First-principles data

DFT (r2SCAN) run on SiGe (P21, #4), 2 + 2 superlattice finished: optical transition energy (median) = 2.879 eV